1. SrCuGe (space group P-6m2): PET-OMat-S (machine-learned potential) E_form -0.4 eV per atom
2. AuCrO2 (space group Cmcm): HSE06 net magnetic moment μ 0.0 μB/atom